orthorhombic CoFeHf2Ni2Zr2 [Amm2, no. 38], 1/1 SL | r2SCAN meta-GGA | mass per unit volume 10.01 g/cm³ | average nearest-neighbour interatomic distance 2.639 Å | length of lattice vector a 8.264 Å | b lattice parameter 3.201 Å | c 9.675 Å | average distance from Co to its 9 nearest neighbors 2.667 Å
MnP-type NiSi [Pnma, no. 62] | GGA-PBEsol | mass per unit volume 6.11 g/cm³ | energy relative to competing phases -41 meV/atom | Fermi-level density of states 0.25 per eV per atom [experiment: density 5.86 g/cm³ (B31 (MnP type))]
SrCu2SiS4 [I-42m] | r2SCAN+rVV10 | mass per unit volume 3.97 g/cm³ | energy relative to competing phases 31 meV/atom | atomization energy per atom 4.46 eV per atom [experiment: SrCu2SiS4 (trigonal): density 3.825 g/cm³ (from X-ray cell)]
monoclinic Cu2MoO5 [C2/m, no. 12] | r2SCAN+U | mass per unit volume 4.71 g/cm³ | energy relative to competing phases 34 meV/atom
triclinic K4LiNaP18 [P1, no. 1] | r2SCAN meta-GGA | mass per unit volume 1.95 g/cm³ | energy relative to competing phases 16 meV/atom | atomization energy per atom 3.19 eV per atom
Li2AuSb [F-43m] | r2SCAN+rVV10 | mass per unit volume 7.96 g/cm³ | atomization energy per atom 3.02 eV per atom | Fermi-level density of states 0.048 per eV per atom
tetragonal Fe2IrZr3 [P4/mmm, no. 123] | r2SCAN meta-GGA | mass per unit volume 9.45 g/cm³
tetragonal HfSr2Zn [P4/nmm, no. 129] | r2SCAN meta-GGA | mass per unit volume 4.83 g/cm³ | energy relative to competing phases 17 meV/atom | atomization energy per atom 2.97 eV per atom | Fermi-level density of states 0.57 per eV per atom